{"compound": "zinc metasilicate", "space_group": "No. 72", "system": "-1% [001] uniaxial strain", "method": "r2SCAN meta-GGA", "maximum first-shell Si–neighbour separation r_max [Å]": 1.621, "mean ε_trans [%]": 0.510}